Calculated properties

| formula | space group | functional | result |
|---|---|---|---|
| PdTe$_{6}$Cl$_{2}$ | P2$_{1}$/c | r²SCAN+rVV10 | magnetic moment per formula unit 0.00 μB |
| strontium germanate | P6$_{3}$/mmc | DFT-r2SCAN | magnetic moment 0.00 μB/formula unit |